Computed values

Ag$_{5}$Mg (No. 216) by PBEsol+U → unit cell volume (24 atoms) 437.9 Å³
InGaAl2N4 (C2/m) by PET-MAD-S 1.6+D3(BJ) (machine-learned potential) → unit cell volume 152.0 Å³, number of atoms in the cell 16
GeO$_{4}$Sn (No. 164) by rVV10 → volume of the conventional unit cell 75.59 Å³, number of formula units Z 1
AlNiSb (No. 216) by r²SCAN → unit-cell volume 206.7 Å³, number of formula units Z 4
YPtSn (Pnma) by r²SCAN → cell volume V 262.1 Å³, number of formula units Z 4
Ag$_{3}$Mn$_{2}$O$_{6}$Pd (No. 12) by PBE+U → volume of the unit cell (Z = 2) 321.8 Å³
Ni$_{2}$Pd$_{6}$Sb (No. 71) by r²SCAN → conventional cell volume 264.8 Å³, number of atoms in the cell 18
LuCuAuIn (F-43m) by GGA-PBEsol → volume of the unit cell (16 atoms) 294.3 Å³
Cu$_{3}$SrZn$_{2}$ (No. 191) by r²SCAN → unit cell volume 99.72 Å³, number of atoms in the cell 6, volume per atom 16.62 Å³
TaVSi4 (Cm) by GGA-PBEsol → cell volume V 176.8 Å³, number of formula units Z 2, volume per atom 14.73 Å³
GeS$_{2}$Sb$_{2}$Te$_{2}$ (No. 119) by PET-MAD-S 1.6 (machine-learned potential) → volume of the unit cell (14 atoms) 395.9 Å³
NbN (Fm-3m) by MACE-MPA-0 (machine-learned potential) → unit-cell volume 88.15 Å³, number of formula units Z 4
Mn$_{2}$Te$_{6}$Tl$_{3}$U (No. 12) by r2SCAN+rVV10 → cell volume V (24 atoms) 747.4 Å³
CInMoTi (No. 186) by HISS → volume of the unit cell (Z = 2) 114.4 Å³
CaNbO$_{4}$ (No. 2) by HSEsol → cell volume V (Z = 2) 165.0 Å³
AgAuS$_{2}$ (No. 12) by PBEsol+D3(BJ) → unit cell volume 147.9 Å³, number of atoms in the cell 8
HfZrO4 (Cmmm) by PET-MAD-S 1.6 (machine-learned potential) → cell volume V 152.4 Å³, number of atoms in the cell 12
KGaAl (P4/nmm) by r²SCAN → volume of the conventional unit cell 161.3 Å³, number of formula units Z 2
Ag$_{4}$Sn (No. 12) by HSE → cell volume V 187.5 Å³, number of atoms in the cell 10
CaCu$_{3}$S$_{4}$Y (No. 215) by r²SCAN → unit cell volume 200.9 Å³, number of atoms in the cell 9
NTa (No. 187) by GGA-PBEsol → cell volume (Z = 12) 254.4 Å³, volume per atom 10.60 Å³
Al$_{3}$Cu$_{3}$Ru (No. 160) by PET-MAD-S 1.6 (machine-learned potential) → unit cell volume (hexagonal axes, 21 atoms) 282.9 Å³
Cd$_{5}$S$_{4}$Te (No. 82) by r²SCAN → unit cell volume 542.0 Å³, number of formula units Z 2, volume per atom 27.10 Å³
CuCrO4 (Cmcm) by r²SCAN → cell volume V 278.9 Å³, number of atoms in the cell 24